Simulation summary

We ran r²SCAN+U on monoclinic Hg₂Mn₃O₈ (C2/m, #12) (remark: without LO-TO splitting) and found that its ω_max(Γ) is 672 cm^-1. We ran PBE0 on V_O-N_O in rutile germanium(IV) oxide (P4₂/mnm, #136) (remark: N_O–v_O(+4) may not be converged) and found that its binding energy Eb for (N_O-V_O)•••• formed from N_O•• + V_O•• (energy cost of separating the pair) is 0.19 eV. When cubic YRhZn₄ (F4̄3m, #216) is calculated with PBEsol, the calculated direct gap Eg,dir is 0.809 eV. We ran PET-OMat-S (machine-learned potential) on rhombohedral Ti₄FeC₂N₃ (R3m, #160) and found that its lowest optical-branch frequency at the BZ center (negative for an imaginary mode) is 114.6 cm^-1. We ran r2SCAN on monoclinic Sr₄CeHfO₈ (P2/m, #10) and found that its O 2p orbital occupancy per atom is 5.1 and its centre of gravity of the occupied O 2p states with respect to the top of the valence band is -1.36 eV. When the point defect Fe_Ga in luzonite-type InGa₃N₄ (chemical potentials set by the host's decomposition products) is calculated with r²SCAN with HSE06 band edges, the formation energy for EF in the middle of the band gap is 0.48 eV. We ran r2SCAN on monoclinic SiPN₃ (Cc, #9) and found that its E_above_hull is 17 meV/atom, its E_coh per atom is 5.29 eV per atom and its calculated density is 2.99 g/cm3. We ran PBEsol+DMFT on orthorhombic BaFePtP₂ (F222, #22) (-4.5% strain applied along the [110] axis) and found that its largest local d moment surviving at long times in the paramagnet is 0.480 Bohr magnetons, its largest equal-time local magnetic moment of any d shell is 1.788 Bohr magnetons and its quasiparticle mass renormalization is 1.302.